{"compound": "FeTaO4", "space_group": "#109", "method": "a study of an altermagnet's splitting in HSE06 (with r²SCAN+U's k-mesh correction)", "remark": "from a coarse k-mesh", "mean altermagnetic splitting in HSE06 [eV]": 0.119}